First-principles data

Crystal; Space group; Case; Functional; Result
TlFeCrF6; I-4m2; -; PBE+U; density 5.17 g/cm³
Al3P2As; I-4m2; -; PBEsol; bulk modulus 82 GPa
InAl2NAs2; I-4m2; biaxially strained by +1% in the (001) plane; PBEsol; lowest optical phonon at the zone centre (negative if imaginary) 54.64 cm⁻¹
AcAlGeO5; Pbam; -; r²SCAN; energy of formation -2.86 eV/atom